Cd4HgS4Se in Cm by HSE06 hybrid DFT -> unit cell volume 524.9 Å³, number of formula units Z 2
monoclinic Tl2Pb3ZrSe6 in C2/m by r2SCAN+rVV10 -> unit cell volume 685.0 Å³, number of formula units Z 2
tetragonal CuGaSnGeAs4 in I-4 by r2SCAN meta-GGA -> volume of the unit cell 376.3 Å³, number of atoms in the cell 16
Cd5CrNi2O8 in P4/mmm by SevenNet-0 (machine-learned potential) -> cell volume 199.1 Å³, number of formula units Z 1, volume per atom 12.44 Å³
monoclinic MgGeO3 (magnesium metagermanate) in Cm by r2SCAN meta-GGA -> unit cell volume (20 atoms) 215.5 Å³
hexagonal V4CN3 in P-6m2 by r2SCAN meta-GGA -> unit-cell volume 69.20 Å³, number of atoms in the cell 8
trigonal MgAlNpO6 in P-31c by r2SCAN meta-GGA -> unit cell volume (18 atoms) 202.5 Å³, volume per atom 11.25 Å³
cubic Tl3PaF8 in Pm-3m by PBE0 -> conventional cell volume (Z = 1) 240.7 Å³
tetragonal AgAlSnTe4 in I-4 by MACE-MPA-0 (machine-learned potential) -> cell volume (Z = 2) 486.3 Å³
MoAl6 in Cmcm by r2SCAN meta-GGA -> unit cell volume (28 atoms) 465.1 Å³
CaBe2Ge2 in P4/nmm by GGA-PBE -> unit cell volume (Z = 2) 161.5 Å³
Zr4Pt3NiGe4 in R3m by GGA-PBEsol -> unit cell volume (hexagonal axes) 666.9 Å³, number of atoms in the cell 36, volume per atom 18.53 Å³